We ran r2SCAN on RhSi on BAs(001) and found that its interfacial energy is 1.26 J/m2.
When GaN(0001) covered by Ni<sub>3</sub>Sb is calculated with r2SCAN, the interfacial energy is 1.52 J/m2.